DFT-r2SCAN gives AlTaB4 in #71 an E above hull of 58 meV atom⁻¹, a cohesive energy Ec of 6.42 eV per atom, an electronic density of states at the Fermi level N(EF) of 0.15 per eV per atom, a bare Sommerfeld coefficient of 2.16 mJ/(mol K²), a density of 7.86 g/cm³ and a formation energy per atom including spin-orbit coupling of -0.367 eV per atom. DFT-r2SCAN predicts that Zn3Ba in #63 has an E above hull of 18 meV atom⁻¹, a cohesive energy Ec of 1.84 eV per atom, an electronic density of states at the Fermi level N(EF) of 0.51 per eV per atom, a bare Sommerfeld coefficient of 4.84 mJ/(mol K²) and a density of 5.81 g/cm³. r2SCAN+rVV10 predicts that SnIn2Te in #122 has a vibrational entropy S_vib at T = 50 K of 40.4 J/(mol K), a vibrational entropy S_vib at T = 100 K of 86.4 J/(mol K), a vibrational entropy S_vib at T = 200 K of 147.2 J/(mol K), a vibrational entropy S_vib at T = 298 K of 185.6 J/(mol K), a vibrational entropy S_vib at T = 600 K of 254.4 J/(mol K) and a vibrational entropy S_vib at T = 1000 K of 304.8 J/(mol K). a learned potential, harmonic, on a structure that the potential relaxed and DFT didn't predicts that Nb2GeSi2As in #99 has a first phononic band gap edge ratio from a machine-learned interatomic potential (upper/lower, 1 when there is no gap) of 1, an EZP (ML potential) of 45.0 meV atom⁻¹ and a vibrational entropy at 298 K from a machine-learning potential of 147.6 J/(mol K). PET-OMAD-S (machine-learned potential) gives Al2GaN2As in #4 a lowest optical-branch frequency at the BZ center (negative for an imaginary mode) of 113.5 cm-1, an orientation-averaged linear thermal expansion coefficient αL(300 K) of 4.285 ×10⁻⁶ K⁻¹, a Gruneisen gamma at 300 K of 0.762, a Cp(300 K) of 114.24 J/(mol K) and an entropy at 298.15 K of 109.44 J/(mol K). DFT-r2SCAN predicts that MnGeO in #31 has an E above hull of 272 meV atom⁻¹, a cohesive energy Ec of 4.32 eV per atom, an electronic density of states at the Fermi level N(EF) of 0.18 per eV per atom, a bare Sommerfeld coefficient of 1.26 mJ/(mol K²) and a density of 5.81 g/cm³. DFT-r2SCAN predicts that AlPt2Y2 in #15 has an E above hull of 55 meV atom⁻¹, a cohesive energy Ec of 5.87 eV per atom, an electronic density of states at the Fermi level N(EF) of 0.66 per eV per atom, a bare Sommerfeld coefficient of 7.85 mJ/(mol K²), a density of 9.51 g/cm³ and a formation energy per atom including spin-orbit coupling of -1.218 eV per atom. PBEsol+DMFT predicts that the (010) surface of V4NiGa in Cmmm (12.4 Å film) has an electronic heat capacity coefficient of 24.174 mJ/(mol K²). r2SCAN+DMFT at 600 K with a fixed double counting gives Al5Ni2La in #71 a magnetic-ion contribution to the states at the poorer edge of the DMFT gap (0 if there is no gap or a wide band sets it) of 0.00 % and an electronic heat capacity coefficient by DMFT of 6.32 mJ/(mol K²). DFT-r2SCAN predicts that MgSr15Ba4 in #123 has an E above hull of 26 meV atom⁻¹, a cohesive energy Ec of 1.83 eV per atom, an electronic density of states at the Fermi level N(EF) of 0.62 per eV per atom, a bare Sommerfeld coefficient of 29.4 mJ/(mol K²) and a density of 2.78 g/cm³. DFT-r2SCAN predicts that ZnRu2Ca2 in #71 has an E above hull of 9 meV atom⁻¹, a cohesive energy Ec of 3.75 eV per atom, an electronic density of states at the Fermi level N(EF) of 0.36 per eV per atom, a bare Sommerfeld coefficient of 4.25 mJ/(mol K²) and a density of 5.61 g/cm³. r2SCAN+rVV10 predicts that In2CuAsTe2 in #119 has a vibrational entropy S_vib at T = 50 K of 43.2 J/(mol K), a vibrational entropy S_vib at T = 100 K of 104.4 J/(mol K), a vibrational entropy S_vib at T = 200 K of 192.6 J/(mol K), a vibrational entropy S_vib at T = 298 K of 249.0 J/(mol K), a vibrational entropy S_vib at T = 600 K of 351.0 J/(mol K) and a vibrational entropy S_vib at T = 1000 K of 427.2 J/(mol K). DFT-r2SCAN predicts that BiPd4Mn in #12 has an E above hull of 71 meV atom⁻¹, a cohesive energy Ec of 3.94 eV per atom, an electronic density of states at the Fermi level N(EF) of 0.49 per eV per atom, a bare Sommerfeld coefficient of 6.84 mJ/(mol K²), a density of 11.52 g/cm³ and a formation energy per atom including spin-orbit coupling of -0.252 eV per atom. DFT-r2SCAN gives AlCuAu2 in #119 an E above hull of 18 meV atom⁻¹, a cohesive energy Ec of 3.83 eV per atom, an electronic density of states at the Fermi level N(EF) of 0.23 per eV per atom, a bare Sommerfeld coefficient of 2.20 mJ/(mol K²), a density of 13.28 g/cm³ and a formation energy per atom including spin-orbit coupling of -0.267 eV per atom. DFT-r2SCAN gives Sn2Rh4YCa in #187 an E above hull of 59 meV atom⁻¹, a cohesive energy Ec of 4.97 eV per atom, an electronic density of states at the Fermi level N(EF) of 0.61 per eV per atom, a bare Sommerfeld coefficient of 11.44 mJ/(mol K²), a density of 8.20 g/cm³ and a formation energy per atom including spin-orbit coupling of -0.653 eV per atom. DFT-r2SCAN predicts that ZnNa2O2 in #14 has a CV,m at 50 K of 18.5 J/(mol K), a CV,m at 100 K of 53.5 J/(mol K), a CV,m at 200 K of 92.0 J/(mol K), a CV,m at 298 K of 107.0 J/(mol K), a CV,m at 600 K of 119.5 J/(mol K) and a CV,m at 1000 K of 123.0 J/(mol K). DFT-r2SCAN gives Ti2ON in #123 an E above hull of 130 meV atom⁻¹, a cohesive energy Ec of 6.49 eV per atom, an electronic density of states at the Fermi level N(EF) of 0.52 per eV per atom, a bare Sommerfeld coefficient of 4.88 mJ/(mol K²) and a density of 5.46 g/cm³. PBEsol+DMFT predicts that RhSr2CdO5 in #71 (-2.25% biaxial strain in (001), no Poisson relaxation) has an electronic heat capacity coefficient of 4.932 mJ/(mol K²). DFT-r2SCAN gives ScPd9Al2 in P4/mmm an E above hull of 30 meV atom⁻¹, a cohesive energy Ec of 4.70 eV per atom, an electronic density of states at the Fermi level N(EF) of 0.68 per eV per atom, a bare Sommerfeld coefficient of 19.1 mJ/(mol K²) and a density of 9.81 g/cm³. DFT-r2SCAN gives In3Sc2Y3 in #71 an E above hull of 79 meV atom⁻¹, a cohesive energy Ec of 3.92 eV per atom, an electronic density of states at the Fermi level N(EF) of 0.83 per eV per atom, a bare Sommerfeld coefficient of 15.60 mJ/(mol K²) and a density of 5.55 g/cm³. PBEsol+DMFT gives Co3FeMn2Si6 in #12 an electronic heat capacity coefficient of 20.32 mJ/(mol K²). DFT-r2SCAN predicts that Zn2Ru12P7 in #174 has an E above hull of 5 meV atom⁻¹, a cohesive energy Ec of 5.36 eV per atom, an electronic density of states at the Fermi level N(EF) of 0.34 per eV per atom, a bare Sommerfeld coefficient of 16.8 mJ/(mol K²) and a density of 9.04 g/cm³. DFT-r2SCAN gives SnMgSr in #62 an E above hull of 0.0 meV atom⁻¹, a cohesive energy Ec of 2.92 eV per atom, an electronic density of states at the Fermi level N(EF) of 0.018 per eV per atom, a bare Sommerfeld coefficient of 0.12 mJ/(mol K²), a density of 4.31 g/cm³ and a formation energy per atom including spin-orbit coupling of -0.669 eV per atom. PBEsol+DMFT gives Ti3Hf2N4 in #164 an electronic heat capacity coefficient of 10.998 mJ/(mol K²). DFT-r2SCAN gives SnGaCaSr in #38 an E above hull of 57 meV atom⁻¹, a cohesive energy Ec of 3.17 eV per atom, an electronic density of states at the Fermi level N(EF) of 0.29 per eV per atom, a bare Sommerfeld coefficient of 2.68 mJ/(mol K²), a density of 4.27 g/cm³ and a formation energy per atom including spin-orbit coupling of -0.672 eV per atom. DFT-r2SCAN predicts that NaSi2N3 in #36 has a vibrational entropy S_vib at T = 50 K of 1.2 J/(mol K), a vibrational entropy S_vib at T = 100 K of 10.2 J/(mol K), a vibrational entropy S_vib at T = 200 K of 40.8 J/(mol K), a vibrational entropy S_vib at T = 298 K of 71.4 J/(mol K), a vibrational entropy S_vib at T = 600 K of 148.8 J/(mol K) and a vibrational entropy S_vib at T = 1000 K of 217.8 J/(mol K). DFT-r2SCAN predicts that Ir2PrGe2 in #129 has a vibrational entropy S_vib at T = 50 K of 23.0 J/(mol K), a vibrational entropy S_vib at T = 100 K of 68.5 J/(mol K), a vibrational entropy S_vib at T = 200 K of 139.0 J/(mol K), a vibrational entropy S_vib at T = 298 K of 185.5 J/(mol K), a vibrational entropy S_vib at T = 600 K of 270.5 J/(mol K) and a vibrational entropy S_vib at T = 1000 K of 333.5 J/(mol K). DFT-r2SCAN predicts that Mn3Cu3Se8 in #166 has an E above hull of 27 meV atom⁻¹, a cohesive energy Ec of 3.48 eV per atom, an electronic density of states at the Fermi level N(EF) of 0.58 per eV per atom, a bare Sommerfeld coefficient of 19.2 mJ/(mol K²) and a density of 5.86 g/cm³. DFT-r2SCAN gives Zn7Cu4Mn in #2 an E above hull of 55 meV atom⁻¹, a cohesive energy Ec of 2.49 eV per atom, an electronic density of states at the Fermi level N(EF) of 0.27 per eV per atom, a bare Sommerfeld coefficient of 7.6 mJ/(mol K²) and a density of 8.15 g/cm³. r2SCAN, harmonic, at constant volume predicts that KAs in #19 has a lattice specific heat at 298 K in the harmonic approximation (r2SCAN) of 48.4 J/(mol K). PBEsol+DMFT predicts that Ti4GeC2P in #187 has an electronic heat capacity coefficient of 7.248 mJ/(mol K²). DFT-r2SCAN gives AlYB4 in #65 an E above hull of 15 meV atom⁻¹, a cohesive energy Ec of 5.95 eV per atom, an electronic density of states at the Fermi level N(EF) of 0.12 per eV per atom, a bare Sommerfeld coefficient of 1.62 mJ/(mol K²) and a density of 4.32 g/cm³.